Task: estimate the r2SCAN+DMFT at 600 K with a fixed double counting, paramagnetic result for orthorhombic Hf2Mn4InGa2C3 (Cmcm, orthorhombic) (double counting: fixed, bands: r2scan, kelvin: 600).
Answer: paramagnet's gap by DMFT 0.0 eV, paramagnet's largest lasting local moment along one axis by DMFT 0.80 μB and largest instantaneous local moment along one axis by DMFT 2.14 μB

Task: estimate the PBEsol+DMFT at 600 K with a fixed double counting, paramagnetic result for tetragonal Nb4Fe4Ge3Si4 (I4/mmm, tetragonal) (double counting: fixed, kelvin: 600).
Answer: paramagnet's gap by DMFT 0.0 eV, mass enhancement by DMFT 1.60, electronic heat capacity coefficient γ by DMFT, per formula unit 57.0 mJ/(mol K²), paramagnet's largest lasting local moment along one axis by DMFT 0.60 μB and largest instantaneous local moment along one axis by DMFT 1.77 μB

Q: What does r2SCAN+DMFT at 600 K with a fixed double counting, paramagnetic give for L12 Fe3Pt (Pm-3m, cubic)?
A: The paramagnet's gap by DMFT is 0.0 eV and the paramagnet's largest lasting local moment along one axis by DMFT is 1.90 μB.

Q: What does PBEsol+DMFT at 600 K with a fixed double counting, paramagnetic give for tetragonal Fe3Ni2Cu3 (P4mm, tetragonal) (double counting: fixed, bands: pbesol, kelvin: 600)?
A: The paramagnet's gap by DMFT is 0.0 eV, the paramagnet's largest lasting local moment along one axis by DMFT is 2.45 μB and the largest instantaneous local moment along one axis by DMFT is 2.67 μB.

Q: What does r2SCAN+DMFT at 600 K with a fixed double counting, paramagnetic give for TiPtAl (P63/mmc)?
A: The paramagnet's gap by DMFT is 0.0 eV, the mass enhancement by DMFT is 1.23, the instantaneous local moment by DMFT is 1.597 μB and the lasting local moment by DMFT is 0.23 μB.

Q: What does r2SCAN+DMFT at 600 K with a fixed double counting, paramagnetic give for monoclinic ZrNi3P2 (C2/m, monoclinic) (double counting: fixed, bands: r2scan, kelvin: 600)?
A: The paramagnet's gap by DMFT is 0.0 eV and the mass enhancement by DMFT is 1.17.

Task: estimate the PBEsol+DMFT at 600 K with a fixed double counting, paramagnetic result for Fe3Ge2Si (P6/mmm) (double counting: fixed, bands: pbesol, kelvin: 600).
Answer: paramagnet's gap by DMFT 0.0 eV, mass enhancement by DMFT 2.77, electronic heat capacity coefficient γ by DMFT, per formula unit 124.5 mJ/(mol K²), paramagnet's largest lasting local moment along one axis by DMFT 1.09 μB and largest instantaneous local moment along one axis by DMFT 1.96 μB

Q: What does r2SCAN+DMFT at 600 K with a fixed double counting, paramagnetic give for cubic Ni4Co4RhS8 (F-43m, cubic) (double counting: fixed, bands: r2scan, kelvin: 600)?
A: The paramagnet's gap by DMFT is 0.0 eV, the mass enhancement by DMFT is 1.30, the paramagnet's largest lasting local moment along one axis by DMFT is 0.20 μB and the largest instantaneous local moment along one axis by DMFT is 1.45 μB.